{"formula": "Cu2Sn", "sg": "Fd-3m, #227", "xc": "DFT (r2SCAN)", "Fermi-level density of states g(E_F) in the presence of SOC [per eV per atom]": 0.33}
{"formula": "Mg2Bi", "sg": "I4/mmm, #139", "xc": "DFT (r2SCAN)", "Fermi-level density of states g(E_F) in the presence of SOC [per eV per atom]": 0.24}
{"formula": "PuO3", "sg": "Pm-3m, #221", "xc": "DFT (r2SCAN)", "Fermi-level density of states g(E_F) in the presence of SOC [per eV per atom]": 0.58}
{"formula": "YbRhO3", "sg": "Cmcm, #63", "xc": "DFT (r2SCAN)", "Fermi-level density of states g(E_F) in the presence of SOC [per eV per atom]": 0.59}
{"formula": "La2ScAu3Ga4", "sg": "P-4m2", "xc": "DFT (r2SCAN)", "Fermi-level density of states g(E_F) in the presence of SOC [per eV per atom]": 0.52}
{"formula": "La5Pb3Se", "sg": "P6_3/mcm, #193", "xc": "DFT (r2SCAN)", "Fermi-level density of states g(E_F) in the presence of SOC [per eV per atom]": 0.48}
{"formula": "LaRhPdSb2", "sg": "P4/nmm, #129", "xc": "DFT (r2SCAN)", "Fermi-level density of states g(E_F) in the presence of SOC [per eV per atom]": 0.40}
{"formula": "Hf3RhIrCuAl3", "sg": "P-6", "xc": "DFT (r2SCAN)", "Fermi-level density of states g(E_F) in the presence of SOC [per eV per atom]": 0.24, "cohesive energy with SOC [eV per atom]": 5.73}
{"formula": "Mo2TeSe3", "sg": "Pm, #6", "xc": "r2SCAN+rVV10", "Fermi-level density of states g(E_F) in the presence of SOC [per eV per atom]": 0.12}
{"formula": "CaCuIrO5", "sg": "P1, #1", "xc": "DFT (r2SCAN)", "Fermi-level density of states g(E_F) in the presence of SOC [per eV per atom]": 0.34, "cohesive energy with SOC [eV per atom]": 4.72}
{"formula": "Ba3IrZn", "sg": "P2_1/m, #11", "xc": "r2SCAN+rVV10", "Fermi-level density of states g(E_F) in the presence of SOC [per eV per atom]": 0.72}
{"formula": "Ti4FeIr5", "sg": "P4/mmm, #123", "xc": "DFT (r2SCAN)", "Fermi-level density of states g(E_F) in the presence of SOC [per eV per atom]": 0.78, "cohesive energy with SOC [eV per atom]": 6.26}
{"formula": "Sc4Ru2PdSn", "sg": "R-3m, #166", "xc": "DFT (r2SCAN)", "Fermi-level density of states g(E_F) in the presence of SOC [per eV per atom]": 0.51}
{"formula": "K3TlTe4", "sg": "Immm, #71", "xc": "r2SCAN+rVV10", "Fermi-level density of states g(E_F) in the presence of SOC [per eV per atom]": 0.16}
{"formula": "Tl2Se", "sg": "P-3m1, #164", "xc": "r2SCAN+rVV10", "Fermi-level density of states g(E_F) in the presence of SOC [per eV per atom]": 0.04}
{"formula": "CaLaPt10", "sg": "Pmmm, #47", "xc": "DFT (r2SCAN)", "Fermi-level density of states g(E_F) in the presence of SOC [per eV per atom]": 0.64, "cohesive energy with SOC [eV per atom]": 5.47}
{"formula": "Hf3CuSi3", "sg": "C2/m", "xc": "DFT (r2SCAN)", "Fermi-level density of states g(E_F) in the presence of SOC [per eV per atom]": 0.33, "cohesive energy with SOC [eV per atom]": 5.89}
{"formula": "Sc2SbS", "sg": "R3m", "xc": "DFT (r2SCAN)", "Fermi-level density of states g(E_F) in the presence of SOC [per eV per atom]": 0.57}
{"formula": "CaPdPt2Si2", "sg": "P-3m1, #164", "xc": "DFT (r2SCAN)", "Fermi-level density of states g(E_F) in the presence of SOC [per eV per atom]": 0.34}
{"formula": "Nb6IrAu", "sg": "Pm-3", "xc": "DFT (r2SCAN)", "Fermi-level density of states g(E_F) in the presence of SOC [per eV per atom]": 0.79}
{"formula": "Na4Sc3PaTe8", "sg": "R-3m, #166", "xc": "r2SCAN+rVV10", "Fermi-level density of states g(E_F) in the presence of SOC [per eV per atom]": 0.52}
{"formula": "Gd3Pt2In3", "sg": "P-62m", "xc": "DFT (r2SCAN)", "Fermi-level density of states g(E_F) in the presence of SOC [per eV per atom]": 0.56}
{"formula": "Ta4Pt3S16", "sg": "C2/m", "xc": "r2SCAN+rVV10", "Fermi-level density of states g(E_F) in the presence of SOC [per eV per atom]": 0.10, "cohesive energy with SOC [eV per atom]": 5.02}
{"formula": "Hf3Rh2Au3", "sg": "P-62m, #189", "xc": "DFT (r2SCAN)", "Fermi-level density of states g(E_F) in the presence of SOC [per eV per atom]": 0.52}